Task: estimate the r2SCAN+rVV10 result for MgZrSnO4 in Pc.
Answer: cell volume V 767.8 Å³ and number of formula units Z 8

Task: estimate the MACE-MPA-0 (machine-learned potential) result for FePb2TaO6 in C2/m.
Answer: cell volume (Z = 2) 265.7 Å³

Q: What does PET-OMat-S (machine-learned potential) give for NbTi3Si4 in Pmmm?
A: The unit cell volume (8 atoms) is 120.5 Å³.

Q: What does r²SCAN give for GeSi7 in P-43m?
A: The volume of the conventional unit cell is 163.3 Å³ and the number of formula units Z is 1.

Q: What does DFT-LDA give for Na3HI2 in P4/mmm?
A: The unit cell volume (Z = 1) is 177.0 Å³ and the volume per atom is 29.50 Å³.

Task: estimate the GGA-PBE result for NiRh2O4 in Fd-3m.
Answer: unit cell volume 624.4 Å³ and number of formula units Z 8

Q: What does r2SCAN+U give for Fe2P2O7 in C2/c?
A: The volume of the unit cell is 760.3 Å³ and the number of atoms in the cell is 44.

Q: What does PET-OMAD-S (machine-learned potential) give for Zr2PtSi2 in Immm?
A: The unit-cell volume is 166.2 Å³ and the number of formula units Z is 2.

Q: What does AM05 give for In4O4SeS in P-6m2?
A: The unit cell volume (10 atoms) is 155.9 Å³.

Q: What does PET-OMat-S (machine-learned potential) give for wurtzite-derived Zn2SbN3?
A: The volume of the unit cell is 321.2 Å³ and the number of formula units Z is 4.

Q: What does r²SCAN give for NbCrNi2Sn2 in P6_3/mmc?
A: The unit cell volume is 187.9 Å³ and the number of atoms in the cell is 12.

Q: What does GFN1-xTB (tight binding) give for GaAlP2 in R3m?
A: The volume of the conventional unit cell (hexagonal axes) is 262.9 Å³ and the number of atoms in the cell is 12.

Q: What does PET-OMat-S+D3(BJ) (machine-learned potential) give for InAl2N3 in Cm?
A: The cell volume V (Z = 4) is 288.3 Å³ and the volume per atom is 12.01 Å³.

Q: What does r²SCAN give for Cs2MgH4 in I4/mmm?
A: The cell volume V is 273.3 Å³, the number of formula units Z is 2 and the volume per atom is 19.52 Å³.

Task: estimate the SevenNet-l3i5+D3(BJ) (machine-learned potential) result for CdV2O6 in Amm2.
Answer: unit cell volume 314.5 Å³ and number of atoms in the cell 18

Task: estimate the r2SCAN+SOC result for Pd2B in Pnnm.
Answer: cell volume V (Z = 2) 76.11 Å³

Task: estimate the PET-OMAD-S (machine-learned potential) result for Au2CuPS4 in I-4.
Answer: volume of the unit cell (Z = 2) 304.0 Å³ and volume per atom 19.00 Å³

Task: estimate the r²SCAN result for Mg3MoAs4 in Pmn2_1.
Answer: unit cell volume 416.7 Å³ and number of formula units Z 2

Q: What does rev-vdW-DF2 give for Ta2Se in P4/nmm?
A: The cell volume (6 atoms) is 114.6 Å³.

Task: estimate the SevenNet-l3i5 (machine-learned potential) result for TaTi3V6W2 in R3m.
Answer: volume of the conventional unit cell (hexagonal axes, Z = 3) 560.4 Å³ and volume per atom 15.57 Å³

Task: estimate the GGA-PBEsol result for cubic SrCl2.
Answer: cell volume 330.9 Å³ and number of formula units Z 4

Task: estimate the optB88-vdW result for Sr2N in R-3m.
Answer: unit cell volume (hexagonal axes) 261.0 Å³ and number of formula units Z 3

Task: estimate the r²SCAN result for Li3NbO4 in I-43m.
Answer: unit cell volume 592.0 Å³ and number of formula units Z 8

Q: What does PBE+U give for SrEr2Fe2O7 in I4/mmm?
A: The unit cell volume (Z = 2) is 296.6 Å³.

Q: What does HSE give for CoNi3 in I4/mmm (remark: doubtful: the cell isn't fully relaxed)?
A: The volume of the unit cell is 89.51 Å³, the number of atoms in the cell is 8 and the volume per atom is 11.19 Å³.

Task: estimate the rev-vdW-DF2 result for CaFeCoSiP in Imm2.
Answer: unit cell volume 143.7 Å³ and number of formula units Z 2

Q: What does r²SCAN give for La2Rh2Al in C2/c?
A: The cell volume is 445.2 Å³ and the number of atoms in the cell is 20.

Task: estimate the r²SCAN result for Fe7Ti3O15 in Cc.
Answer: conventional cell volume (Z = 4) 1020 Å³

Q: What does r²SCAN give for perovskite MnVO3?
A: The unit-cell volume (20 atoms) is 214.4 Å³.

Q: What does r2SCAN+rVV10 give for GaAl3Te5 in R32?
A: The cell volume (hexagonal axes) is 3337 Å³ and the number of formula units Z is 12.

Q: What does GGA-PBEsol give for CoNiSi4 in R-3m?
A: The unit cell volume (hexagonal axes) is 227.5 Å³, the number of formula units Z is 3 and the volume per atom is 12.64 Å³.

Task: estimate the r²SCAN result for HfZr2NiAu2Al3 in Amm2.
Answer: volume of the conventional unit cell (Z = 2) 315.4 Å³